When Ru2TaIn (space group P4/mmm, No. 123) is calculated with DFT (r2SCAN), the absorption cross section per unit volume of a small sphere in water from 400 to 700 nm is 6.6 μm²/μm³ and the absorption cross section per unit volume of a small sphere in water from 700 to 1350 nm is 3.0 μm²/μm³. When CaGaTeO5 (space group C2/c) is calculated with DFT (r2SCAN), the absorption cross section per unit volume of a small sphere in water from 400 to 700 nm is 0.28 μm²/μm³ and the absorption cross section per unit volume of a small sphere in water from 700 to 1350 nm is 11 μm²/μm³. When Mg3ZrAu2 (space group Pmc21) is calculated with DFT (r2SCAN), the absorption cross section per unit volume of a small sphere in water from 400 to 700 nm is 17 μm²/μm³ and the absorption cross section per unit volume of a small sphere in water from 700 to 1350 nm is 4.2 μm²/μm³. When Zr3GeO (space group Cmcm, No. 63) is calculated with DFT (r2SCAN), the absorption cross section per unit volume of a small sphere in water from 400 to 700 nm is 16 μm²/μm³ and the absorption cross section per unit volume of a small sphere in water from 700 to 1350 nm is 5.6 μm²/μm³. We ran DFT (r2SCAN) on MgPt2In (space group Pmm2, No. 25) and found that its absorption cross section per unit volume of a small sphere in water from 400 to 700 nm is 22 μm²/μm³ and its absorption cross section per unit volume of a small sphere in water from 700 to 1350 nm is 5.5 μm²/μm³. We ran DFT (r2SCAN) on Nb2Co3Zn (space group P6_3/mmc, No. 194) and found that its absorption cross section per unit volume of a small sphere in water from 400 to 700 nm is 11 μm²/μm³ and its absorption cross section per unit volume of a small sphere in water from 700 to 1350 nm is 3.6 μm²/μm³. We ran DFT (r2SCAN) on delta-TaN (space group Fm-3m) and found that its absorption cross section per unit volume of a small sphere in water from 400 to 700 nm is 6.1 μm²/μm³ and its absorption cross section per unit volume of a small sphere in water from 700 to 1350 nm is 0.42 μm²/μm³. When CaYPtCu (space group Amm2, No. 38) is calculated with DFT (r2SCAN), the absorption cross section per unit volume of a small sphere in water from 400 to 700 nm is 23 μm²/μm³ and the absorption cross section per unit volume of a small sphere in water from 700 to 1350 nm is 6.2 μm²/μm³. When LaPdAgGe2 (space group I-4m2, No. 119) is calculated with DFT (r2SCAN), the absorption cross section per unit volume of a small sphere in water from 400 to 700 nm is 19 μm²/μm³ and the absorption cross section per unit volume of a small sphere in water from 700 to 1350 nm is 8.3 μm²/μm³. When ordered MgGa0.5Al0.5 (space group C2/m, No. 12) is calculated with DFT (r2SCAN), the absorption cross section per unit volume of a small sphere in water from 400 to 700 nm is 6.0 μm²/μm³ and the absorption cross section per unit volume of a small sphere in water from 700 to 1350 nm is 2.6 μm²/μm³. When YCu8Zn4 (space group I4/mmm) is calculated with DFT (r2SCAN), the absorption cross section per unit volume of a small sphere in water from 400 to 700 nm is 21 μm²/μm³ and the absorption cross section per unit volume of a small sphere in water from 700 to 1350 nm is 2.4 μm²/μm³. When Sr2AuSi2 (space group C2/m, No. 12) is calculated with DFT (r2SCAN), the absorption cross section per unit volume of a small sphere in water from 400 to 700 nm is 15 μm²/μm³ and the absorption cross section per unit volume of a small sphere in water from 700 to 1350 nm is 7.4 μm²/μm³. When CaIr2Zn2B (space group P4/mmm, No. 123) is calculated with DFT (r2SCAN), the absorption cross section per unit volume of a small sphere in water from 400 to 700 nm is 15 μm²/μm³ and the absorption cross section per unit volume of a small sphere in water from 700 to 1350 nm is 7.1 μm²/μm³. When Sc2NiRu5B2 (space group P4/mbm, No. 127) is calculated with DFT (r2SCAN), the absorption cross section per unit volume of a small sphere in water from 400 to 700 nm is 14 μm²/μm³ and the absorption cross section per unit volume of a small sphere in water from 700 to 1350 nm is 3.2 μm²/μm³. When ZrPdAgAl (space group F-43m, No. 216) is calculated with DFT (r2SCAN), the absorption cross section per unit volume of a small sphere in water from 400 to 700 nm is 16 μm²/μm³ and the absorption cross section per unit volume of a small sphere in water from 700 to 1350 nm is 5.9 μm²/μm³. We ran DFT (r2SCAN) on CaCu8Zn3 (space group P3m1, No. 156) and found that its absorption cross section per unit volume of a small sphere in water from 400 to 700 nm is 20 μm²/μm³ and its absorption cross section per unit volume of a small sphere in water from 700 to 1350 nm is 2.2 μm²/μm³. We ran DFT (r2SCAN) on LaCu11Al (space group C2/m, No. 12) and found that its absorption cross section per unit volume of a small sphere in water from 400 to 700 nm is 19 μm²/μm³ and its absorption cross section per unit volume of a small sphere in water from 700 to 1350 nm is 2.9 μm²/μm³. We ran DFT (r2SCAN) on YScB4 (space group Immm) and found that its absorption cross section per unit volume of a small sphere in water from 400 to 700 nm is 15 μm²/μm³ and its absorption cross section per unit volume of a small sphere in water from 700 to 1350 nm is 14 μm²/μm³. We ran DFT (r2SCAN) on Ti3RhGa2 (space group P4/mmm, No. 123) and found that its absorption cross section per unit volume of a small sphere in water from 400 to 700 nm is 12 μm²/μm³ and its absorption cross section per unit volume of a small sphere in water from 700 to 1350 nm is 4.5 μm²/μm³. When Y2ScHfP4 (space group P2/m) is calculated with DFT (r2SCAN), the absorption cross section per unit volume of a small sphere in water from 400 to 700 nm is 12 μm²/μm³ and the absorption cross section per unit volume of a small sphere in water from 700 to 1350 nm is 10 μm²/μm³. We ran DFT (r2SCAN) on Pd5Te7 (space group C2/m, No. 12) and found that its absorption cross section per unit volume of a small sphere in water from 400 to 700 nm is 22 μm²/μm³ and its absorption cross section per unit volume of a small sphere in water from 700 to 1350 nm is 3.5 μm²/μm³. When NbW2 (space group P-3m1, No. 164) is calculated with DFT (r2SCAN), the absorption cross section per unit volume of a small sphere in water from 400 to 700 nm is 12 μm²/μm³ and the absorption cross section per unit volume of a small sphere in water from 700 to 1350 nm is 4.2 μm²/μm³. When TaTe3 (space group Cmcm, No. 63) is calculated with r²SCAN+rVV10, the absorption cross section per unit volume of a small sphere in water from 400 to 700 nm is 10 μm²/μm³ and the absorption cross section per unit volume of a small sphere in water from 700 to 1350 nm is 6.1 μm²/μm³. When ordered Y2ZnGa0.5Al0.5 (space group R-3m, No. 166) is calculated with DFT (r2SCAN), the absorption cross section per unit volume of a small sphere in water from 400 to 700 nm is 13 μm²/μm³ and the absorption cross section per unit volume of a small sphere in water from 700 to 1350 nm is 3.5 μm²/μm³.